Calculations on quartz (silica) in P3221 with r2SCAN meta-GGA yield an ion-clamped dielectric constant (r²SCAN) of 2.38. Experimentally, it has an electronic permittivity of 2.4 (α-quartz). With r2SCAN meta-GGA, we obtain for LiBa2Al(CN2)4 in P212121 an ion-clamped dielectric constant (r²SCAN) of 3.15.